{"formula": "P12 Ru19 Y5", "sg": "P-62m, #189", "xc": "DFT (r2SCAN)", "plasma frequency [eV]": 2.04, "rms Fermi velocity [×10⁵ m/s]": 2.40, "resistivity times mean free path [×10⁻¹⁶ Ω m²]": 30.3, "lowest plasma frequency [eV]": 1.29, "highest plasma frequency [eV]": 3.02, "resistivity times mean free path along best axis [×10⁻¹⁶ Ω m²]": 14.0}
{"formula": "Ba2 Pd1 Pt2", "sg": "Immm, #71", "xc": "DFT (r2SCAN)", "states at the Fermi level [per eV per atom]": 0.28}
{"formula": "K2NaPuCl6", "sg": "P21/c", "xc": "r²SCAN+rVV10", "nearest neighbours (Pu–Cl) [Å]": 2.70, "nearest neighbours (Na–Cl) [Å]": 2.74, "nearest neighbours (K–Cl) [Å]": 3.10}
{"formula": "Co1 Pd2 Ti1", "sg": "P4/mmm, #123", "xc": "SCAN+rVV10", "density of states within about 0.2 eV of the Fermi level [states/eV per atom]": 0.389, "mean Fermi velocity [10⁵ m/s]": 2.849, "spin polarisation near the Fermi level [%]": -85.96, "largest spin moment on one atom [μB]": 1.451}